HSE06+D3(BJ) predicts that Ca₆SO₂Br₆ (#162) (using the Ca₆SO₂Cl₆ cell parameters) has a calculated electronic band gap of 4.1 eV.

r²SCAN gives Y₂MgNi₂ (#65) a B0 of 66 GPa.

r²SCAN+rVV10 gives the (0001) surface of Ba3P2S8 (P-3m1) (ending in Ba over 3 S) a specific surface energy of 0.4 J m-2.

r²SCAN+rVV10 predicts that WMo₂Te₆ (#156) has a hydrostatic pressure coefficient of the energy gap of -43.4 meV/GPa, a calculated derivative of the band gap with respect to ln V of 1.28 eV, a calculated direct-gap volume deformation potential aV of -1.23 eV and an incompressibility K of 29.4 GPa.